With DFT-r2SCAN, we obtain for CuO₉Se₃ (Cc) an effective density of valence states at 300 K of 6.5e+20 per cm³, a distance to the next valence band of its spin of 0.00 eV and a distance to the valence top of the other spin of 0.27 eV.